formula	symmetry	theory	remark	result
monoclinic Be$_{2}$Si$_{2}$AsP$_{3}$	C2, no. 5	HSE06 + spin-orbit coupling	-	Seebeck coefficient along the maximum-conductivity direction at zero doping and T = 900 K -90 μV/K; intrinsic Seebeck coefficient along the second most conductive axis at 900 K 25 μV/K; undoped Seebeck coefficient along the third-best conducting direction at 900 K -2 μV/K
WMoSe3S	P-6m2	r2SCAN + spin-orbit coupling	The undoped crystal's own electrons and holes change the coefficient by 10 μV/K or more up to 10¹⁸ per cm³ at 600 K and up to 10¹⁹ at 900 K, and the second set's often at heavier doping and lower temperature too. Those values, of which some even have their sign reversed, hang on the gap, and on giving electrons and holes the same relaxation time. r2SCAN usually makes a gap too narrow. HSE06 gives these bands a gap of 0.79 eV	Seebeck coefficient at zero doping and T = 300 K -218 μV/K; Seebeck coefficient at zero doping and T = 600 K -162 μV/K; Seebeck coefficient at zero doping and T = 900 K -122 μV/K
triclinic BaAg$_{2}$GeSeS$_{3}$	P1, no. 1	r2SCAN + spin-orbit coupling	The undoped crystal's own electrons and holes change the coefficient by 10 μV/K or more up to 10¹⁸ per cm³ at 900 K, and the second set's often at heavier doping and lower temperature too. Those values hang on the gap, and on giving electrons and holes the same relaxation time. r2SCAN usually makes a gap too narrow. HSE06 gives these bands a gap of 1.46 eV	Seebeck coefficient at zero doping and T = 600 K -122 μV/K; Seebeck coefficient at zero doping and T = 900 K -74 μV/K
rhombohedral BiScSe$_{3}$	R3m, no. 160	r2SCAN + spin-orbit coupling	The undoped crystal's own electrons and holes change the coefficient by 10 μV/K or more up to 10¹⁸ per cm³ at 600 K and up to 10¹⁹ at 900 K, and the second set's often at heavier doping and lower temperature too. Those values hang on the gap, and on giving electrons and holes the same relaxation time. r2SCAN usually makes a gap too narrow. HSE06 gives these bands a gap of 0.65 eV	undoped a-axis Seebeck coefficient at 300 K -180 μV/K; undoped a-axis Seebeck coefficient at 900 K -38 μV/K; c-axis Seebeck coefficient α$_{c}$ (undoped, T = 300 K) 453 μV/K; c-axis Seebeck coefficient α$_{c}$ (undoped, T = 600 K) 362 μV/K; c-axis Seebeck coefficient α$_{c}$ (undoped, T = 900 K) 331 μV/K
pyrite-type PtP2	Pa-3	r2SCAN + spin-orbit coupling	-	Seebeck coefficient at zero doping and T = 600 K 662 μV/K; Seebeck coefficient at zero doping and T = 900 K 516 μV/K
Ca3Al2Ge2	Immm	HSE06 + spin-orbit coupling	-	Seebeck coefficient at zero doping and T = 600 K -2 μV/K; Seebeck coefficient at zero doping and T = 900 K -3 μV/K
monoclinic Tl$_{3}$BSe$_{3}$	P2$_{1}$/m, no. 11	r2SCAN + spin-orbit coupling	The undoped crystal's own electrons and holes change the coefficient by 10 μV/K or more up to 10¹⁸ per cm³ at 900 K, and the second set's often at heavier doping and lower temperature too. Those values hang on the gap, and on giving electrons and holes the same relaxation time. r2SCAN usually makes a gap too narrow. HSE06 gives these bands a gap of 1.10 eV	Seebeck coefficient at zero doping and T = 600 K -85 μV/K; Seebeck coefficient at zero doping and T = 900 K -95 μV/K
rhombohedral Cu$_{3}$VTeS$_{3}$	R3m, no. 160	r2SCAN + spin-orbit coupling	The undoped crystal's own electrons and holes change the coefficient by 10 μV/K or more up to 10¹⁸ per cm³ at 900 K, and the second set's often at heavier doping and lower temperature too. Those values hang on the gap, and on giving electrons and holes the same relaxation time. r2SCAN usually makes a gap too narrow. HSE06 gives these bands a gap of 1.56 eV	undoped a-axis Seebeck coefficient at 600 K 487 μV/K; undoped a-axis Seebeck coefficient at 900 K 401 μV/K; c-axis Seebeck coefficient α$_{c}$ (undoped, T = 600 K) 492 μV/K; c-axis Seebeck coefficient α$_{c}$ (undoped, T = 900 K) 376 μV/K
orthorhombic NiP (nickel monophosphide)	Pbca, no. 61	HSE06 + spin-orbit coupling	-	Seebeck coefficient at zero doping and T = 300 K -2 μV/K; Seebeck coefficient at zero doping and T = 600 K -4 μV/K; Seebeck coefficient at zero doping and T = 900 K -5 μV/K
monoclinic ordered AuSe$_{0.5}$S$_{0.5}$	Cm, no. 8	HSE06 + spin-orbit coupling	-	undoped Seebeck coefficient along the third-best conducting direction at 300 K 262 μV/K; undoped Seebeck coefficient along the third-best conducting direction at 600 K 189 μV/K; undoped Seebeck coefficient along the third-best conducting direction at 900 K 137 μV/K
cubic UN$_{2}$ (uranium dinitride)	Fm$\bar{3}$m, no. 225	HSE06 + spin-orbit coupling	-	Seebeck coefficient at zero doping and T = 900 K 170 μV/K
tetragonal thallium indium diselenide	I4/mcm, no. 140	r2SCAN + spin-orbit coupling	The undoped crystal's own electrons and holes change the coefficient by 10 μV/K or more up to 10¹⁸ per cm³ at 900 K, and the second set's often at heavier doping and lower temperature too. Those values hang on the gap, and on giving electrons and holes the same relaxation time. r2SCAN usually makes a gap too narrow. HSE06 gives these bands a gap of 0.89 eV	Seebeck coefficient at zero doping and T = 600 K -20 μV/K; Seebeck coefficient at zero doping and T = 900 K -41 μV/K
hexagonal ordered Sr$_{0.5}$Ca$_{0.5}$P	P$\bar{6}$2m, no. 189	r2SCAN + spin-orbit coupling	The undoped crystal's own electrons and holes change the coefficient by 10 μV/K or more up to 10¹⁹ per cm³ at 900 K, and the second set's often at heavier doping and lower temperature too. Those values hang on the gap, and on giving electrons and holes the same relaxation time. r2SCAN usually makes a gap too narrow. HSE06 gives these bands a gap of 1.11 eV	Seebeck coefficient at zero doping and T = 600 K -163 μV/K; Seebeck coefficient at zero doping and T = 900 K -133 μV/K
LiBaGe2	Pnma	r2SCAN + spin-orbit coupling	The undoped crystal's own electrons and holes change the coefficient by 10 μV/K or more up to 10²¹ per cm³ at 300 K, up to 10²¹ at 600 K and up to 10²¹ at 900 K, and the second set's often at heavier doping and lower temperature too. Those values hang on the overlap, and on giving electrons and holes the same relaxation time. r2SCAN can close a real gap. HSE06 gives these bands no gap	undoped a-axis Seebeck coefficient at 300 K 5 μV/K; undoped a-axis Seebeck coefficient at 600 K 10 μV/K; undoped a-axis Seebeck coefficient at 900 K 15 μV/K; S$_{b}$ (undoped, 300 K) -3 μV/K; S$_{b}$ (undoped, 600 K) -4 μV/K; S$_{b}$ (undoped, 900 K) -5 μV/K
monoclinic Ag$_{3}$SbSe$_{2}$S$_{2}$	C2, no. 5	r2SCAN + spin-orbit coupling	The undoped crystal's own electrons and holes change the coefficient by 10 μV/K or more up to 10¹⁸ per cm³ at 600 K and up to 10¹⁹ at 900 K, and the second set's often at heavier doping and lower temperature too. Those values, of which some even have their sign reversed, hang on the gap, and on giving electrons and holes the same relaxation time. r2SCAN usually makes a gap too narrow. HSE06 gives these bands a gap of 1.07 eV	Seebeck coefficient at zero doping and T = 300 K -384 μV/K; Seebeck coefficient at zero doping and T = 600 K -250 μV/K; Seebeck coefficient at zero doping and T = 900 K -191 μV/K
cubic Pb$_{7}$SnTe$_{8}$	Fm$\bar{3}$m, no. 225	HSE06 + spin-orbit coupling	-	Seebeck coefficient at zero doping and T = 300 K -75 μV/K; Seebeck coefficient at zero doping and T = 600 K -68 μV/K; Seebeck coefficient at zero doping and T = 900 K -45 μV/K
triclinic PtSi$_{3}$As$_{2}$	P1, no. 1	r2SCAN + spin-orbit coupling	The undoped crystal's own electrons and holes change the coefficient by 10 μV/K or more up to 10¹⁸ per cm³ at 600 K and up to 10¹⁹ at 900 K, and the second set's often at heavier doping and lower temperature too. Those values, of which some even have their sign reversed, hang on the gap, and on giving electrons and holes the same relaxation time. r2SCAN usually makes a gap too narrow. HSE06 gives these bands a gap of 0.76 eV	undoped Seebeck coefficient along the third-best conducting direction at 600 K -263 μV/K; undoped Seebeck coefficient along the third-best conducting direction at 900 K -172 μV/K
monoclinic Ag$_{2}$Al$_{2}$Te$_{3}$S	C2, no. 5	r2SCAN + spin-orbit coupling	-	Seebeck coefficient at zero doping and T = 900 K -682 μV/K
Ca2In2S5	P-3m1	r2SCAN + spin-orbit coupling	The undoped crystal's own electrons and holes change the coefficient by 10 μV/K or more up to 10¹⁸ per cm³ at 900 K, and the second set's often at heavier doping and lower temperature too. Those values hang on the gap, and on giving electrons and holes the same relaxation time. r2SCAN usually makes a gap too narrow. HSE06 gives these bands a gap of 1.64 eV	undoped a-axis Seebeck coefficient at 600 K -620 μV/K; undoped a-axis Seebeck coefficient at 900 K -420 μV/K; c-axis Seebeck coefficient α$_{c}$ (undoped, T = 600 K) -981 μV/K; c-axis Seebeck coefficient α$_{c}$ (undoped, T = 900 K) -650 μV/K
tetragonal La$_{3}$Ta$_{2}$N$_{5}$Se$_{2}$	I4/mmm, no. 139	HSE06 + spin-orbit coupling	-	Seebeck coefficient at zero doping and T = 600 K -292 μV/K; Seebeck coefficient at zero doping and T = 900 K -210 μV/K
MgHgSn2P4	I-4	r2SCAN + spin-orbit coupling	The undoped crystal's own electrons and holes change the coefficient by 10 μV/K or more up to 10¹⁸ per cm³ at 900 K, and the second set's often at heavier doping and lower temperature too. Those values hang on the gap, and on giving electrons and holes the same relaxation time. r2SCAN usually makes a gap too narrow. HSE06 gives these bands a gap of 1.33 eV	Seebeck coefficient at zero doping and T = 600 K -540 μV/K; Seebeck coefficient at zero doping and T = 900 K -333 μV/K
orthorhombic MgSn$_{2}$O$_{3}$	Pnma, no. 62	HSE06 + spin-orbit coupling	-	undoped a-axis Seebeck coefficient at 900 K -67 μV/K; S$_{b}$ (undoped, 900 K) -654 μV/K
orthorhombic IrSbS	Pca2$_{1}$, no. 29	r2SCAN + spin-orbit coupling	The undoped crystal's own electrons and holes change the coefficient by 10 μV/K or more up to 10¹⁸ per cm³ at 900 K, and the second set's often at heavier doping and lower temperature too. Those values hang on the gap, and on giving electrons and holes the same relaxation time. r2SCAN usually makes a gap too narrow. HSE06 gives these bands a gap of 1.79 eV	Seebeck coefficient at zero doping and T = 900 K -276 μV/K
kesterite-type Ag$_{2}$ZnGeSe$_{4}$	-	HSE06 + spin-orbit coupling	-	undoped a-axis Seebeck coefficient at 900 K -490 μV/K; c-axis Seebeck coefficient α$_{c}$ (undoped, T = 900 K) -497 μV/K
2H-molybdenum disulfide	P6$_{3}$/mmc, no. 194	r2SCAN + spin-orbit coupling	The undoped crystal's own electrons and holes change the coefficient by 10 μV/K or more up to 10¹⁸ per cm³ at 900 K, and the second set's often at heavier doping and lower temperature too. Those values hang on the gap, and on giving electrons and holes the same relaxation time. r2SCAN usually makes a gap too narrow. HSE06 gives these bands a gap of 1.46 eV	undoped a-axis Seebeck coefficient at 600 K -124 μV/K; undoped a-axis Seebeck coefficient at 900 K -72 μV/K
ThRh2	P63/mmc	HSE06 + spin-orbit coupling	-	Seebeck coefficient at zero doping and T = 300 K 1 μV/K; Seebeck coefficient at zero doping and T = 600 K 9 μV/K; Seebeck coefficient at zero doping and T = 900 K 12 μV/K
monoclinic Ag$_{3}$GeF$_{7}$	Cm, no. 8	r2SCAN + spin-orbit coupling	The undoped crystal's own electrons and holes change the coefficient by 10 μV/K or more up to 10¹⁹ per cm³ at 900 K, and the second set's often at heavier doping and lower temperature too. Those values hang on the gap, and on giving electrons and holes the same relaxation time. r2SCAN usually makes a gap too narrow. HSE06 gives these bands a gap of 2.51 eV; The holes are so heavy that they may hop rather than move in bands, which the calculation assumes	Seebeck coefficient at zero doping and T = 900 K -616 μV/K
orthorhombic Ba$_{3}$AlP$_{3}$	Cmce, no. 64	r2SCAN + spin-orbit coupling	The undoped crystal's own electrons and holes change the coefficient by 10 μV/K or more up to 10¹⁸ per cm³ at 900 K, and the second set's often at heavier doping and lower temperature too. Those values hang on the gap, and on giving electrons and holes the same relaxation time. r2SCAN usually makes a gap too narrow. HSE06 gives these bands a gap of 1.31 eV	Seebeck coefficient at zero doping and T = 600 K -202 μV/K; Seebeck coefficient at zero doping and T = 900 K -192 μV/K
BaYAgSe3	Cmcm	r2SCAN + spin-orbit coupling	-	undoped a-axis Seebeck coefficient at 900 K -294 μV/K; S$_{b}$ (undoped, 900 K) -146 μV/K; c-axis Seebeck coefficient α$_{c}$ (undoped, T = 900 K) 219 μV/K
rhombohedral PtSe$_{2}$ (platinum diselenide)	R$\bar{3}$m, no. 166	HSE06 + spin-orbit coupling	-	undoped a-axis Seebeck coefficient at 300 K -630 μV/K; undoped a-axis Seebeck coefficient at 600 K -318 μV/K; undoped a-axis Seebeck coefficient at 900 K -212 μV/K; c-axis Seebeck coefficient α$_{c}$ (undoped, T = 600 K) -96 μV/K; c-axis Seebeck coefficient α$_{c}$ (undoped, T = 900 K) -113 μV/K
orthorhombic Sr$_{3}$GeO	Imma, no. 74	r2SCAN + spin-orbit coupling	The undoped crystal's own electrons and holes change the coefficient by 10 μV/K or more up to 10¹⁸ per cm³ at 600 K and up to 10¹⁹ at 900 K, and the second set's often at heavier doping and lower temperature too. Those values hang on the gap, and on giving electrons and holes the same relaxation time. r2SCAN usually makes a gap too narrow. HSE06 gives these bands a gap of 0.56 eV	c-axis Seebeck coefficient α$_{c}$ (undoped, T = 300 K) 105 μV/K; c-axis Seebeck coefficient α$_{c}$ (undoped, T = 600 K) 20 μV/K; c-axis Seebeck coefficient α$_{c}$ (undoped, T = 900 K) 6 μV/K
monoclinic BiSbTe$_{3}$	P2$_{1}$/m, no. 11	HSE06 + spin-orbit coupling	-	Seebeck coefficient along the maximum-conductivity direction at zero doping and T = 300 K -198 μV/K; Seebeck coefficient along the maximum-conductivity direction at zero doping and T = 600 K -80 μV/K; Seebeck coefficient along the maximum-conductivity direction at zero doping and T = 900 K -54 μV/K; intrinsic Seebeck coefficient along the second most conductive axis at 300 K -52 μV/K; intrinsic Seebeck coefficient along the second most conductive axis at 600 K -79 μV/K; intrinsic Seebeck coefficient along the second most conductive axis at 900 K -83 μV/K